| Compound | Space group | Method | ρ × λ (worst axis) [×10⁻¹⁶ Ω m²] |
|---|---|---|---|
| CaRu$_{2}$Sb$_{2}$ | I4/mmm | r2SCAN | 26.5 |